We ran DFT (PBEsol) on SiC2N4 (Pn-3m) and found that its unit cell volume (Z = 2) is 296.6 Å³.
When TaIr2Cu (P4/mmm) is calculated with r2SCAN meta-GGA, the volume of the conventional unit cell is 57.38 Å³, the number of atoms in the cell is 4 and the volume per atom is 14.35 Å³.
We ran BEEF-vdW on Ir2PdZn4 (I4/mmm) and found that its unit cell volume is 222.0 Å³ and its number of formula units Z is 2.
We ran r²SCAN+D3(BJ) on WHfS2Te2 (P-3m1) and found that its cell volume V (12 atoms) is 266.7 Å³.